We ran DFT-r2SCAN on Pt2Zn4GaAl (P-6m2) and found that its convex hull distance ΔE_hull is 21 meV/atom, its cohesive energy is 3.48 eV per atom, its total density of states (TDOS) at E_F is 0.21 per eV per atom, its γ_band is 3.92 mJ/(mol K²), its ρ is 10 g/cm^3 and its DFT+SOC formation energy is -0.513 eV per atom. We ran DFT-r2SCAN on AlCuHf₂ (Amm2) and found that its convex hull distance ΔE_hull is 79 meV/atom, its cohesive energy is 5.32 eV per atom, its total density of states (TDOS) at E_F is 0.86 per eV per atom, its γ_band is 8.08 mJ/(mol K²), its ρ is 10.33 g/cm^3 and its DFT+SOC formation energy is -0.273 eV per atom. When CuGaLaNi (R3m) is calculated with DFT-r2SCAN, the convex hull distance ΔE_hull is 42 meV/atom, the cohesive energy is 4.26 eV per atom, the total density of states (TDOS) at E_F is 0.66 per eV per atom, the γ_band is 6.28 mJ/(mol K²) and the ρ is 7.26 g/cm^3. When Fe₆Sn₆Tm (P6/mmm) is calculated with DFT-r2SCAN, the convex hull distance ΔE_hull is 61 meV/atom, the total density of states (TDOS) at E_F is 0.42 per eV per atom, the γ_band is 12.9 mJ/(mol K²), the ρ is 8.94 g/cm^3, the μ_net without 4f moments is 0.00 μB per formula unit and the DFT+SOC formation energy is -0.069 eV per atom. When Au₃GeLa₂Zn₄ (P-4m2) is calculated with DFT-r2SCAN, the convex hull distance ΔE_hull is 50 meV/atom, the cohesive energy is 3.38 eV per atom, the total density of states (TDOS) at E_F is 0.64 per eV per atom, the γ_band is 15.1 mJ/(mol K²), the ρ is 9.76 g/cm^3 and the DFT+SOC formation energy is -0.606 eV per atom. When Sc3NiRh2Ga3 (P-62m) is calculated with DFT-r2SCAN, the convex hull distance ΔE_hull is 22 meV/atom, the cohesive energy is 4.85 eV per atom, the total density of states (TDOS) at E_F is 0.53 per eV per atom, the γ_band is 11.25 mJ/(mol K²) and the ρ is 6.94 g/cm^3. We ran DFT-r2SCAN on LaRuBN (P4/nmm) and found that its convex hull distance ΔE_hull is 15 meV/atom, its cohesive energy is 6.33 eV per atom, its total density of states (TDOS) at E_F is 0.43 per eV per atom, its γ_band is 4.04 mJ/(mol K²) and its ρ is 7.84 g/cm^3. When Ba3AgRu2O9 (P-3m1) is calculated with DFT-r2SCAN, the convex hull distance ΔE_hull is 6 meV/atom, the cohesive energy is 5.04 eV per atom, the total density of states (TDOS) at E_F is 0.50 per eV per atom, the γ_band is 17.5 mJ/(mol K²) and the ρ is 6.84 g/cm^3. We ran DFT-r2SCAN on Rh₃TaTi₄ (P4/mmm) and found that its convex hull distance ΔE_hull is 42 meV/atom, its cohesive energy is 6.00 eV per atom, its total density of states (TDOS) at E_F is 0.97 per eV per atom, its γ_band is 18.24 mJ/(mol K²), its ρ is 9.20 g/cm^3 and its DFT+SOC formation energy is -0.624 eV per atom. We ran DFT-r2SCAN on Rh₆SnW (P4/mmm) and found that its convex hull distance ΔE_hull is 0.0 meV/atom, its cohesive energy is 5.81 eV per atom, its total density of states (TDOS) at E_F is 0.56 per eV per atom, its γ_band is 10.48 mJ/(mol K²), its ρ is 13.09 g/cm^3 and its DFT+SOC formation energy is -0.318 eV per atom. We ran DFT-r2SCAN on MoCoNi6 (Amm2) and found that its convex hull distance ΔE_hull is 80 meV/atom, its cohesive energy is 4.74 eV per atom, its total density of states (TDOS) at E_F is 0.83 per eV per atom, its γ_band is 15.76 mJ/(mol K²) and its ρ is 9.50 g/cm^3. We ran DFT-r2SCAN on HfSnZr₂ (P4/mmm) and found that its convex hull distance ΔE_hull is 79 meV/atom, its cohesive energy is 5.60 eV per atom, its total density of states (TDOS) at E_F is 0.89 per eV per atom, its γ_band is 8.44 mJ/(mol K²), its ρ is 9.04 g/cm^3 and its DFT+SOC formation energy is -0.349 eV per atom. When Au₆BaIn₄ (P-6) is calculated with DFT-r2SCAN, the convex hull distance ΔE_hull is 34 meV/atom, the cohesive energy is 3.34 eV per atom, the total density of states (TDOS) at E_F is 0.44 per eV per atom, the γ_band is 11.6 mJ/(mol K²), the ρ is 11.97 g/cm^3 and the DFT+SOC formation energy is -0.416 eV per atom. When CaMn4Al8 (I4/mmm) is calculated with DFT-r2SCAN, the convex hull distance ΔE_hull is 16 meV/atom, the cohesive energy is 3.66 eV per atom, the total density of states (TDOS) at E_F is 0.44 per eV per atom, the γ_band is 13.5 mJ/(mol K²) and the ρ is 3.81 g/cm^3. When CuMg (Pm-3m) is calculated with DFT-r2SCAN, the convex hull distance ΔE_hull is 50 meV/atom, the cohesive energy is 2.86 eV per atom, the total density of states (TDOS) at E_F is 0.28 per eV per atom, the γ_band is 1.32 mJ/(mol K²) and the ρ is 4.81 g/cm^3. When AgAu₁₄Ga (Amm2) is calculated with DFT-r2SCAN, the convex hull distance ΔE_hull is 25 meV/atom, the cohesive energy is 3.37 eV per atom, the total density of states (TDOS) at E_F is 0.31 per eV per atom, the γ_band is 11.8 mJ/(mol K²), the ρ is 17.48 g/cm^3 and the DFT+SOC formation energy is -0.020 eV per atom.